Within r²SCAN+rVV10, hexagonal Cu<sub>2</sub>BiTe<sub>2</sub> (P6<sub>3</sub>/mmc) is found to have a L* of 82, a CIELAB a* of 1, a colour coordinate b* of -3 and a chroma in the CIE L*a*b* colour space of 3.
Mg at the In position in orthorhombic ordered In<sub>0.25</sub>Ga<sub>0.75</sub>P (Amm2) (on 1 of 4 sublattice sites) was studied in r²SCAN+rVV10, where its substitution energy E<sub>sub</sub> equals 0.3 eV.
C20H13BrClN3O (P-1) was studied in r²SCAN+rVV10, where its calculated bandgap energy equals 2.5 eV.
Within r2SCAN meta-GGA, orthorhombic ordered Hg<sub>0.25</sub>Zn<sub>0.75</sub>Se (Pmn2<sub>1</sub>) is found to have a temperature derivative of the energy gap at 300 K of -0.22 meV/K, an energy gap shift due to zero-point motion of -61 meV, a ΔE<sub>g</sub> at 300 K relative to the static-lattice gap of -102 meV, an E<sub>g</sub>(300 K) − E<sub>g</sub>(0 K) of -41 meV and an average electronic permittivity ε<sub>el</sub> of 7.20.
trigonal UPtCdO<sub>6</sub> (P-31c) was studied in r2SCAN meta-GGA, where its size of the O NMR quadrupolar coupling C<sub>Q</sub> equals 6.91 MHz and its highest NQR transition frequency for O equals 1.98 MHz.
Within r2SCAN meta-GGA, LaY2Ni6 (P6/mmm) is found to have an EFG tensor eigenvalue V<sub>zz</sub> for Ni of -2.07 ×10²¹ V/m², a Ni quadrupolar asymmetry parameter η<sub>Q</sub> of 0.88, a size of the Ni NMR quadrupolar coupling C<sub>Q</sub> of 8.10 MHz and a highest NQR transition frequency for Ni of 4.55 MHz.
Within r²SCAN+rVV10, Na2Y2ZrSe6 (C2/m) is found to have an average Bader volume of Na of 9.5 Å^3, an average Bader volume of Y of 14.9 Å^3, an average Bader volume of Zr of 13.5 Å^3 and an average Bader volume of Se of 37.5 Å^3.
Within r²SCAN+rVV10, a (1 0 0)-oriented cubic ordered In<sub>0.75</sub>Al<sub>0.25</sub>Sb surface (P-43m) (half a plane of In termination above 2 Sb, from the bulk band edges) is found to have a surface IP of 4.6 eV.